With r2SCAN, we obtain for Fe7As17 (space group C2/m) (remark: the magnetic order is undecided) a largest atomic moment of 1.31 μB, a magnetisation of 0.08 T and a size of the spin polarisation at Fermi level of 56 %.
Calculations on Al2FeZnTe6 (space group P2) with r2SCAN+rVV10 yield a largest atomic moment of 3.10 μB and a lead of parallel spins over the best other order of -64 meV per magnetic atom.
With r2SCAN+U, we obtain for FeMgCuO3 (space group P2_1/m) a largest atomic moment of 3.98 μB, a magnetisation of 0.00 T and a lead of parallel spins over the best other order of -10 meV per magnetic atom.
Calculations on Cr4Nb2C3 (space group P4/nmm) with r2SCAN yield a largest atomic moment of 2.81 μB, a magnetisation of 0.00 T and a size of the spin polarisation at Fermi level of 0.00 %.
With r2SCAN, we obtain for CoNi2S6 (space group Pbca) a largest atomic moment of 1.27 μB, a magnetisation of 0.00 T, a size of the spin polarisation at Fermi level of 0.00 % and a lead of parallel spins over the best other order of -38 meV per magnetic atom.
With r2SCAN, we obtain for Co2ZrAl (space group Fm-3m) a largest atomic moment of 1.26 μB, a magnetisation of 0.00 T, a size of the spin polarisation at Fermi level of 0.00 % and a lead of parallel spins over the best other order of -52 meV per magnetic atom. Experiment gives it a saturation moment per atom of 0.15 μB (L2_1).
With r2SCAN+U, we obtain for Fe2CuCa2BaO7 (space group P4/mmm) a largest atomic moment of 3.77 μB, a magnetisation of 0.00 T and a lead of parallel spins over the best other order of -316 meV per magnetic atom.
Calculations on AlCoMg30O32 (space group P4/mmm) with r2SCAN+U (remark: the magnetic order is undecided) yield a largest atomic moment of 1.83 μB, a magnetisation of 0.04 T and a lead of parallel spins over the best other order of 0.0 meV per magnetic atom.